Calculated properties

BaAuAl (P2$_1$3) was studied in r²SCAN, where its nearest neighbours (Au–Al) equals 2.52 Å and its nearest neighbours (Ba–Au) equals 3.27 Å.
TiVMoN$_3$ (101) (P2$_1$/m) was studied in r²SCAN, where its surface energy equals 2.4 J/m².
monoclinic Rb3Ba2USe6 (C2/m) was studied in r2SCAN+rVV10, where its mean electron mass equals 6.60 electron masses.
chalcopyrite CuGaSe$_2$ (ε$_{biax}$ = +0.75% in the (110) plane) was studied in GGA-PBEsol, where its lowest optical phonon at the zone centre (negative if imaginary) equals 64.35 cm⁻¹.
alpha-NaFeO2-type SrHfN$_2$ (R$\bar{3}$m) was studied in r2SCAN + spin-orbit coupling (remark: The undoped crystal's own electrons and holes change the coefficient by 10 μV/K or more up to 10¹⁸ per cm³ at 600 K and up to 10¹⁹ at 900 K, and the second set's often at heavier doping and lower temperature too. Those values, of which some even have their sign reversed, hang on the gap, and on giving electrons and holes the same relaxation time. r2SCAN usually makes a gap too narrow. HSE06 gives these bands a gap of 1.13 eV), where its undoped conductivity over relaxation time (a, 300 K) equals 2.2e-05 ×10¹⁸ per Ω m s, its undoped conductivity over relaxation time (a, 600 K) equals 0.021 ×10¹⁸ per Ω m s, its undoped conductivity over relaxation time (a, 900 K) equals 0.28 ×10¹⁸ per Ω m s, its undoped conductivity over relaxation time (c, 300 K) equals 1.7e-05 ×10¹⁸ per Ω m s, its undoped conductivity over relaxation time (c, 600 K) equals 0.017 ×10¹⁸ per Ω m s and its undoped conductivity over relaxation time (c, 900 K) equals 0.24 ×10¹⁸ per Ω m s.
MoZrNbN$_2$ (R3m) was studied in PET-OMat-S (machine-learned potential), where its lowest optical phonon at the zone centre (negative if imaginary) equals 25.68 cm⁻¹.
Within r²SCAN, Mo$_2$Ag$_2$Cu (I4mm) (4 GPa) is found to have a lowest optical phonon at the zone centre (negative if imaginary) of 82.58 cm⁻¹.
amorphous Sn63Ga27Zn10 oxide was studied in r2SCAN+rVV10 (remark: a learned potential made the glass; this method failed its lab check; its conductivities tend to be low), where its Allen-Feldman thermal conductivity (100 K) equals 0.440 W/(m K), its Allen-Feldman thermal conductivity (150 K) equals 0.587 W/(m K), its Allen-Feldman thermal conductivity (200 K) equals 0.690 W/(m K), its Allen-Feldman thermal conductivity (250 K) equals 0.762 W/(m K), its Allen-Feldman thermal conductivity (400 K) equals 0.876 W/(m K) and its Allen-Feldman thermal conductivity (500 K) equals 0.911 W/(m K).
Within HSE06 + spin-orbit coupling, holes in LiRhO2 (Fd-3m) is found to have a highest power factor over relaxation time (300 K) of 21 ×10¹⁰ W/(m K² s), a highest power factor over relaxation time (600 K) of 27 ×10¹⁰ W/(m K² s) and a highest power factor over relaxation time (900 K) of 27 ×10¹⁰ W/(m K² s).
Within SevenNet-0 (machine-learned potential), BaRuF$_6$ (R$\bar{3}$m) is found to have a lowest optical phonon at the zone centre (negative if imaginary) of -54.52 cm⁻¹.
Within r2SCAN + spin-orbit coupling, SbSiSe$_3$ (R$\bar{3}$) (remark: The undoped crystal's own electrons and holes change the coefficient by 10 μV/K or more up to 10¹⁹ per cm³ at 900 K, and the second set's often at heavier doping and lower temperature too. Those values hang on the gap, and on giving electrons and holes the same relaxation time. r2SCAN usually makes a gap too narrow. HSE06 gives these bands a gap of 0.89 eV) is found to have a undoped conductivity over relaxation time (a, 600 K) of 0.0058 ×10¹⁸ per Ω m s, a undoped conductivity over relaxation time (a, 900 K) of 0.093 ×10¹⁸ per Ω m s, a undoped conductivity over relaxation time (c, 600 K) of 0.0041 ×10¹⁸ per Ω m s and a undoped conductivity over relaxation time (c, 900 K) of 0.070 ×10¹⁸ per Ω m s.
Within r2SCAN+U, CrMoF$_5$ (P2$_1$/c) is found to have an elastic constant (C11) of 46.8 GPa, an elastic constant (C12) of 40.1 GPa, an elastic constant (C13) of 26.2 GPa, an elastic constant (C22) of 80.6 GPa, an elastic constant (C23) of 46.3 GPa and an elastic constant (C33) of 58.3 GPa.
Mg$_{14}$FeVO$_{16}$ (Pmmm) was studied in r2SCAN+U, where its largest spin moment within a sphere equals 3.40 μB.
TaI$_2$Cl$_2$ (Immm) was studied in r2SCAN and r2SCAN+rVV10, where its electronic permittivity equals 5.27, its ionic permittivity equals 2.14, its refractive index equals 2.29, its birefringence equals 0.493, its reflectance below the gap equals 0.154 and its electronic polarisability equals 21.1 Å³ per formula unit.
Within r²SCAN, NbRh$_2$Cu (P4/mmm) is found to have a nearest neighbours (Nb–Rh) of 2.67 Å and a nearest neighbours (Rh–Cu) of 2.67 Å.
Within r2SCAN+rVV10 shifted to the HSE06 gap, NaTl$_2$PaTe$_4$ (P2/m) is found to have a calculated onset above band gap of 0.70 eV, an onset of direct absorption at 10 per μm of 2.18 eV, a direct absorption at 589 nm of 5.8 per μm and an efficiency of an ideal solar cell 0.5 μm thick by direct absorption of 15.3 %.
AgMn4O8 (I4/m) was studied in r2SCAN+U, where its plasma frequency equals 1.56 eV, its rms Fermi velocity equals 1.64 ×10⁵ m/s, its resistivity times mean free path equals 35.9 ×10⁻¹⁶ Ω m², its lowest plasma frequency equals 1.55 eV, its highest plasma frequency equals 1.56 eV and its resistivity times mean free path along best axis equals 35.0 ×10⁻¹⁶ Ω m².
Within r²SCAN, TiIrBi (F-43m) is found to have a lattice constant a of 6.272 Å, a density of 12.09 g/cm³ and a mean distance to the nearest neighbour of 2.716 Å.
Within r2SCAN+U, RbNpF$_5$ (C2/c) is found to have an energy above hull of 80 meV/atom and a density of 4.05 g/cm³.
Within revTPSS, AlB$_2$N$_3$ (C2/m) is found to have a mean electron mass of 0.47 electron masses.
Within r²SCAN, Y$_6$GaP$_2$Se$_3$ (C2/m) is found to have an energy of formation of -1.8 eV per atom.
Within r2SCAN with HSE06 band edges, magnesium substituting for copper ($\mathrm{Mg_{Cu}}$) in CuHg$_2$BS$_4$ (I$\bar{4}$) (remark: further charges may be stable) is found to have a transition level above valence band (+1/0) of 1.25 eV and a transition level below conduction band (+1/0) of 0.01 eV.
Within r2SCAN+U, RaNiOsO$_6$ (P312) is found to have an energy above hull of 23 meV/atom, a density of 6.89 g/cm³ and a formation energy with spin-orbit coupling of -1.636 eV/atom.
La$_3$NiFeS$_7$ (P6$_3$) was studied in r²SCAN, where its shear modulus equals 24.7 GPa, its Young's modulus equals 64.5 GPa, its Poisson ratio equals 0.30, its density equals 4.65 g/cm³, its hydrostatic bulk modulus equals 51.3 GPa and its universal anisotropy index equals 2.1.
Within r²SCAN, SrAg$_2$SiF$_8$ (P2/m) is found to have an elastic constant (C46) of -2.8 GPa.
Within r2SCAN+U, Na2NiMnO4 (P2/m) is found to have an effective density of valence states at 300 K of 5.9e+19 per cm³, a distance to the next valence band of its spin of 0.80 eV and a distance to the valence top of the other spin of 0.92 eV.
Within r²SCAN, Mg$_{12}$RuIn$_6$ (R$\bar{3}$) is found to have an interband ε2 (0.5 eV) of 137, an interband ε2 (0.75 eV) of 95, an interband ε2 (1 eV) of 71, an interband ε2 (1.25 eV) of 54, an interband ε2 (1.5 eV) of 40 and an interband ε2 (2 eV) of 28.
Within HSE06+D3(BJ), W$_2$ZrS$_5$Te (P3m1) is found to have a density of states within about 0.2 eV of the Fermi level of 0.171 states/eV per atom.
Within r²SCAN, CoGaGe (P4/nmm) is found to have an interband ε2 (0.5 eV) of 21, an interband ε2 (0.75 eV) of 21, an interband ε2 (1 eV) of 11, an interband ε2 (1.25 eV) of 11, an interband ε2 (1.5 eV) of 11 and an interband ε2 (2 eV) of 14.
Within r2SCAN+U+rVV10, FeTe$_2$O$_5$Br (P2$_1$/c) is found to have an electron density of states mass of 13 m_e, an effective density of conduction states at 300 K of 1.2e+21 per cm³, a distance to the next conduction band of its spin of 0.00 eV, a hole mass of 2.4 m_e, a hole density of states mass of 5.2 m_e and an effective density of valence states at 300 K of 2.9e+20 per cm³.
The oxygen self-interstitial ($\mathrm{O_{i}}$) in Au(SeO$_3$)Cl (P$\bar{1}$) was studied in r2SCAN+rVV10 with HSE06 band edges (remark: further charges may be stable), where its transition level above valence band (+1/0) equals 0.54 eV and its transition level below conduction band (+1/0) equals 2.22 eV.
Within r²SCAN, AlSi$_6$ (Pmma) is found to have an energy of formation of 0.0 eV per atom.